{"formula": "Si4VW", "sg": "C2/m", "xc": "r²SCAN", "shear modulus G [GPa]": 174, "modulus of elasticity in tension [GPa]": 410, "Poisson's ratio": 0.17, "crystal density [g/cm³]": 7.39, "B [GPa]": 208, "universal anisotropy index (5G_V/GR + KV/KR − 6)": 0.81}
{"formula": "F5O7V6", "sg": "P1", "xc": "r2SCAN+U", "shear modulus G [GPa]": 80.2, "modulus of elasticity in tension [GPa]": 209, "Poisson's ratio": 0.30, "crystal density [g/cm³]": 4.40, "B [GPa]": 176, "universal anisotropy index (5G_V/GR + KV/KR − 6)": 1.2}
{"formula": "Co4Sc5Si10", "sg": "P4/mbm", "xc": "r²SCAN", "shear modulus G [GPa]": 79.3, "modulus of elasticity in tension [GPa]": 200, "Poisson's ratio": 0.26, "crystal density [g/cm³]": 4.41, "B [GPa]": 139, "universal anisotropy index (5G_V/GR + KV/KR − 6)": 0.18}
{"formula": "Cr4IrV5", "sg": "P4/mmm", "xc": "r²SCAN", "shear modulus G [GPa]": 76.4, "modulus of elasticity in tension [GPa]": 196, "Poisson's ratio": 0.28, "crystal density [g/cm³]": 8.47, "B [GPa]": 150, "universal anisotropy index (5G_V/GR + KV/KR − 6)": 0.71}
{"formula": "LiNiO2 (lithium nickel dioxide)", "sg": "I-4m2", "xc": "r2SCAN+U", "shear modulus G [GPa]": 90, "modulus of elasticity in tension [GPa]": 223}
{"formula": "InSb2Te", "sg": "P4/mmm", "xc": "r2SCAN+rVV10", "shear modulus G [GPa]": 25.4, "modulus of elasticity in tension [GPa]": 66.3, "Poisson's ratio": 0.31, "crystal density [g/cm³]": 6.91, "B [GPa]": 56.8, "universal anisotropy index (5G_V/GR + KV/KR − 6)": 2.1}
{"formula": "AlB4Cr3", "sg": "Pmmm", "xc": "r²SCAN", "shear modulus G [GPa]": 194, "modulus of elasticity in tension [GPa]": 451}
{"formula": "CaMg6Zr", "sg": "P4/mmm", "xc": "r²SCAN", "shear modulus G [GPa]": 24.9, "modulus of elasticity in tension [GPa]": 62.2, "Poisson's ratio": 0.25, "crystal density [g/cm³]": 2.37, "B [GPa]": 41.1, "universal anisotropy index (5G_V/GR + KV/KR − 6)": 2.4}
{"formula": "CrPd6Sc", "sg": "P4/mmm", "xc": "r²SCAN", "shear modulus G [GPa]": 57.6, "modulus of elasticity in tension [GPa]": 154, "Poisson's ratio": 0.34, "crystal density [g/cm³]": 10, "B [GPa]": 161, "universal anisotropy index (5G_V/GR + KV/KR − 6)": 1.6}
{"formula": "CuGeSe3", "sg": "C2/m", "xc": "r2SCAN+rVV10", "shear modulus G [GPa]": 19.2, "modulus of elasticity in tension [GPa]": 48.6, "Poisson's ratio": 0.27, "crystal density [g/cm³]": 5.40, "B [GPa]": 30.6, "universal anisotropy index (5G_V/GR + KV/KR − 6)": 1.8}
{"formula": "C8H12HgN2S2", "sg": "C2/c", "xc": "r2SCAN+rVV10", "shear modulus G [GPa]": 6.3, "modulus of elasticity in tension [GPa]": 16.9, "Poisson's ratio": 0.33, "crystal density [g/cm³]": 2.62, "B [GPa]": 16.3, "universal anisotropy index (5G_V/GR + KV/KR − 6)": 3.5}
{"formula": "Ni5O24P6Te", "sg": "R3", "xc": "r2SCAN+U", "shear modulus G [GPa]": 54.1, "modulus of elasticity in tension [GPa]": 140, "Poisson's ratio": 0.30, "crystal density [g/cm³]": 3.85, "B [GPa]": 116, "universal anisotropy index (5G_V/GR + KV/KR − 6)": 0.04}
{"formula": "Cu2NiO5Si", "sg": "C2/c", "xc": "r2SCAN+U", "shear modulus G [GPa]": 42, "modulus of elasticity in tension [GPa]": 112}
{"formula": "Rh2SbSn", "sg": "P2_1/m", "xc": "r²SCAN", "shear modulus G [GPa]": 67.1, "modulus of elasticity in tension [GPa]": 174, "Poisson's ratio": 0.30, "crystal density [g/cm³]": 9.99, "B [GPa]": 141, "universal anisotropy index (5G_V/GR + KV/KR − 6)": 0.60}
{"formula": "Ba2Si3Zn5", "sg": "P4mm", "xc": "r²SCAN", "shear modulus G [GPa]": 42.9, "modulus of elasticity in tension [GPa]": 105, "Poisson's ratio": 0.22, "crystal density [g/cm³]": 5.50, "B [GPa]": 62.9, "universal anisotropy index (5G_V/GR + KV/KR − 6)": 0.29}
{"formula": "In5Sc4Zn2", "sg": "P2/m", "xc": "r²SCAN", "shear modulus G [GPa]": 36.0, "modulus of elasticity in tension [GPa]": 92.5, "Poisson's ratio": 0.28, "crystal density [g/cm³]": 6.26, "B [GPa]": 70.0, "universal anisotropy index (5G_V/GR + KV/KR − 6)": 2.2}
{"formula": "CaIrSb2", "sg": "P4/nmm", "xc": "r²SCAN", "shear modulus G [GPa]": 36.4, "modulus of elasticity in tension [GPa]": 92.0, "Poisson's ratio": 0.26, "crystal density [g/cm³]": 8.34, "B [GPa]": 61.8, "universal anisotropy index (5G_V/GR + KV/KR − 6)": 0.72}
{"formula": "Mg2CrWO6", "sg": "P1", "xc": "r2SCAN+U", "shear modulus G [GPa]": 100, "modulus of elasticity in tension [GPa]": 257}
{"formula": "La4Ru", "sg": "I4_1/amd", "xc": "r²SCAN", "shear modulus G [GPa]": 15.7, "modulus of elasticity in tension [GPa]": 40.3, "Poisson's ratio": 0.29, "crystal density [g/cm³]": 6.30, "B [GPa]": 30.3, "universal anisotropy index (5G_V/GR + KV/KR − 6)": 0.21}
{"formula": "TaTe6V2", "sg": "C2/m", "xc": "r2SCAN+rVV10", "shear modulus G [GPa]": 17.1, "modulus of elasticity in tension [GPa]": 43.2, "Poisson's ratio": 0.26, "crystal density [g/cm³]": 7.03, "B [GPa]": 27.5, "universal anisotropy index (5G_V/GR + KV/KR − 6)": 2.0}
{"formula": "La2SSe2", "sg": "Cmc2_1", "xc": "r2SCAN+rVV10", "shear modulus G [GPa]": 25.9, "modulus of elasticity in tension [GPa]": 68.1, "Poisson's ratio": 0.31, "crystal density [g/cm³]": 5.57, "B [GPa]": 60.3, "universal anisotropy index (5G_V/GR + KV/KR − 6)": 0.34}
{"formula": "LaMgAg4Zn2", "sg": "R-3m", "xc": "r²SCAN", "shear modulus G [GPa]": 20.0, "modulus of elasticity in tension [GPa]": 54.9, "Poisson's ratio": 0.37, "crystal density [g/cm³]": 7.59, "B [GPa]": 70.5, "universal anisotropy index (5G_V/GR + KV/KR − 6)": 3.1}
{"formula": "NiSi2Sm", "sg": "Cmcm", "xc": "r²SCAN", "shear modulus G [GPa]": 74.3, "modulus of elasticity in tension [GPa]": 187, "Poisson's ratio": 0.26, "crystal density [g/cm³]": 6.59, "B [GPa]": 127, "universal anisotropy index (5G_V/GR + KV/KR − 6)": 0.25}
{"formula": "Hf3O8Zr", "sg": "P1", "xc": "r²SCAN", "shear modulus G [GPa]": 115, "modulus of elasticity in tension [GPa]": 294}
{"formula": "baylissite (K2Mg(CO3)2·4H2O)", "xc": "r2SCAN+rVV10", "shear modulus G [GPa]": 10.9, "modulus of elasticity in tension [GPa]": 29.6, "Poisson's ratio": 0.35, "crystal density [g/cm³]": 2.14, "B [GPa]": 30.6, "universal anisotropy index (5G_V/GR + KV/KR − 6)": 1.1, "experimental value": "density = 2.03 g/cm³ (baylissite, from X-ray cell)"}
{"formula": "La2OSe2", "sg": "Ibam", "xc": "r²SCAN", "shear modulus G [GPa]": 28.9, "modulus of elasticity in tension [GPa]": 76.7, "Poisson's ratio": 0.33, "crystal density [g/cm³]": 6.12, "B [GPa]": 71.4, "universal anisotropy index (5G_V/GR + KV/KR − 6)": 1.0}
{"formula": "Cu3Mg2TaO6", "sg": "C2/m", "xc": "r2SCAN+U", "shear modulus G [GPa]": 49.7, "modulus of elasticity in tension [GPa]": 133}
{"formula": "O4SbSc", "sg": "P2/c", "xc": "r²SCAN", "shear modulus G [GPa]": 90, "modulus of elasticity in tension [GPa]": 232}
{"formula": "Au2Ta2V", "sg": "I4/mmm", "xc": "r²SCAN", "shear modulus G [GPa]": 54.8, "modulus of elasticity in tension [GPa]": 151, "Poisson's ratio": 0.38, "crystal density [g/cm³]": 16.1, "B [GPa]": 206, "universal anisotropy index (5G_V/GR + KV/KR − 6)": 0.79}
{"formula": "Hg7Na2", "sg": "R-3m", "case": "treated as non-magnetic", "xc": "r²SCAN", "shear modulus G [GPa]": 6.2, "modulus of elasticity in tension [GPa]": 17.2}
{"formula": "AuBaGaZn2", "sg": "I4mm", "xc": "r²SCAN", "shear modulus G [GPa]": 15.3, "modulus of elasticity in tension [GPa]": 42.4, "Poisson's ratio": 0.38, "crystal density [g/cm³]": 7.99, "B [GPa]": 59.7, "universal anisotropy index (5G_V/GR + KV/KR − 6)": 8.2}
{"formula": "LaCu2SnN", "sg": "Cmcm", "xc": "r²SCAN", "shear modulus G [GPa]": 41.9, "modulus of elasticity in tension [GPa]": 110, "Poisson's ratio": 0.32, "crystal density [g/cm³]": 7.53, "B [GPa]": 96.9, "universal anisotropy index (5G_V/GR + KV/KR − 6)": 1.0}